Calculated properties

- MgCr₅Te₈ (space group No. 216): MACE-MPA-0 (machine-learned potential) V/N 28.1 Å³ per atom
- YAlSe₂S (space group No. 62), (010) facet: r2SCAN+rVV10 surface energy per unit area 0.79 J/m2
- Ag2BeSnTe4 (space group I-42m): r2SCAN+rVV10 density of states at the Fermi energy including spin-orbit interaction 0.07 per eV per atom
- BaMnO₃ (space group No. 186): revTPSS enthalpy of formation -2.40 eV atom⁻¹
- Sr₄BiAt₅ (space group No. 12): r2SCAN+rVV10 calculated band-gap energy 1.75 eV
- Sr₂PaO₄ (space group No. 55): r2SCAN meta-GGA net magnetization 0.00 μB/atom
- MgPd₂Zn₁₀ (space group No. 69): r2SCAN meta-GGA Im ε_inter at ħω = 3 eV 9.9, Im ε_inter at ħω = 5 eV 3.8
- HfRh₄Zn₂Al (space group No. 123): r2SCAN meta-GGA C11 327 GPa, C12 120 GPa, C13 158 GPa, C33 303 GPa, C44 106 GPa, C66 88.4 GPa
- Zr₂PdSb₃ (space group No. 115): HSE06 hybrid DFT calculated band-gap energy 0.00 eV
- Ag₂MoO₄ (space group No. 227): r2SCAN meta-GGA bulk modulus K 84 GPa
- La4N2Te2Se (space group C2/m): r2SCAN+rVV10 (remark: without LO-TO splitting) highest phonon wavenumber at q = 0 (without LO–TO splitting) 547 cm⁻¹
- Ti₂CuZn₃ (space group No. 194), (213̄0) facet: r2SCAN meta-GGA surface energy per unit area 1.83 J/m2
- CsTi3F9 (space group C2/m): HSE06 hybrid DFT calculated band-gap energy 0.00 eV
- Zr₂PdPt₃Al₂ (space group No. 156): DFT (PBEsol) V/N 16.9 Å³ per atom
- MgHf₂Zr₃ (space group No. 123): r2SCAN meta-GGA zz component of the Mg electric-field-gradient tensor in its principal axis system -1.20 ×10²¹ V/m², asymmetry parameter η of the Mg EFG tensor 0.00, Mg quadrupolar coupling constant CQ (absolute value) 5.79 MHz, Mg NQR frequency ν_NQR (highest line) 1.74 MHz
- KNaBeGeI₆ (space group No. 146): PET-MAD-S 1.6+D3(BJ) (machine-learned potential) lowest zone-center optical phonon frequency (negative if imaginary) 22.53 cm⁻¹
- PrMg(110) [Pm3̄m]/Sr₂GeSe₄(100) [Ama2]: r2SCAN+rVV10 with HSE06 band edges (remark: this method failed a lab check: a barrier's change between two metals on one substrate; 4f levels left out) barrier height ΦBn 0.68 eV, barrier height ΦBp 1.95 eV
- a-Hf₁₈.₆Zr₆.₈Ti₅.₁Al₃.₄O₆₆.₁: r2SCAN+rVV10 (remark: a learned potential made the glass) mass per unit volume 7.335 g/cm³, Young modulus 134.359 GPa, avg. CN of cations 6.131, average bond length d_avg 2.070 Å, formation energy per atom -3.599 eV atom⁻¹
- Cs₂NiP₂S₆ (space group No. 14): r2SCAN+rVV10 C44 10.0 GPa, C55 6.9 GPa, C66 10.6 GPa, C15 -4.8 GPa, C25 0.0 GPa, C35 0.6 GPa
- BaMg3Te4 (space group Pm-3m): DFT-LDA (remark: doubtful: the cell and its end members may not have kept one structure) mixing energy relative to BaTe and MgTe in the Fm3̄m structure 234.2 meV atom⁻¹
- Tl₂Ti₄O₉ (space group No. 12): r2SCAN meta-GGA electronic part of the relative permittivity at the r²SCAN level 5.23
- ordered BaGa₀.₅Al₃.₅ (space group No. 115): r2SCAN meta-GGA mean Bader basin volume V_Bader of Ba 26.7 Å³, mean Bader basin volume V_Bader of Ga 26.3 Å³, mean Bader basin volume V_Bader of Al 22.2 Å³
- IrAl₃ (space group No. 136), (100) facet, 13.1 Å thick film: r2SCAN meta-GGA vacuum work function 4.42 eV
- CuPt-ordered InGaAs2 (space group R3m): r2SCAN+rVV10 mean on-site interatomic force constant (IFC) for In 153 N/m, mean on-site interatomic force constant (IFC) for Ga 133 N/m, mean on-site interatomic force constant (IFC) for As 163 N/m